Simulation summary

compound; symmetry; case; method; remark; result
Al₄CuNi; C2/m, monoclinic; -; DFT-LDA; -; density of states N(E) averaged over approximately EF ± 0.2 eV 0.403 states/eV per atom
Sc₃SeS₂(100); Immm, orthorhombic; 5.5 Å film; r2SCAN meta-GGA; -; density of states N(E) averaged over approximately EF ± 0.2 eV 0.586 states/eV per atom
TaPdCuIn; F-43m; -; MS-PBEl; -; "density of states N(E) averaged over approximately EF ± 0.2 eV 0.451 states/eV per atom; average band velocity magnitude at EF 4.685 10⁵ m/s"
BaSm2O3; P-3m1; on the lattice of BaLa2O3; DFT (PBEsol); -; "density of states N(E) averaged over approximately EF ± 0.2 eV 2.912 states/eV per atom; spin polarization near EF 94.64 %; maximum site-projected spin moment 5.392 μ_B"
Sn₄Cu₂Fe; I4/mmm, tetragonal; -; DFT (PBEsol); -; density of states N(E) averaged over approximately EF ± 0.2 eV 0.458 states/eV per atom
Sn₂NbS₃Se₃; R3, rhombohedral; at 2 GPa; optB88-vdW; doubtful: the average over energy may be far from the value at the Fermi level itself, and can even change the other way; density of states N(E) averaged over approximately EF ± 0.2 eV 0.238 states/eV per atom
RuPt4NiGe4; Amm2; -; r2SCAN meta-GGA; -; "density of states N(E) averaged over approximately EF ± 0.2 eV 0.493 states/eV per atom; isotropic shear modulus μ (Hill approximation) 59.68 GPa; Hill Young's modulus EH 161.5 GPa; VRH Poisson's ratio 0.353; polycrystalline longitudinal sound velocity 4.454 km/s; transverse acoustic velocity vT in polycrystalline form 2.123 km/s"
Ag₂RhTi; I4/mmm, tetragonal; at 1.5 GPa; DFT (PBEsol); -; "density of states N(E) averaged over approximately EF ± 0.2 eV 0.415 states/eV per atom; average band velocity magnitude at EF 4.059 10⁵ m/s"